First-principles data

Compound & Symmetry & Theory & Result \\
\hline
C10H24Br3HgN & P-1 & r2SCAN+rVV10 & energy above hull 62 meV/atom; cohesive energy 3.91 eV/atom; density 2.52 g/cm³; formation energy with spin-orbit coupling -0.237 eV/atom \\
CuFe2O14P4 & P21/c, monoclinic & r2SCAN+U & energy above hull 0.0 meV/atom; density 3.24 g/cm³ \\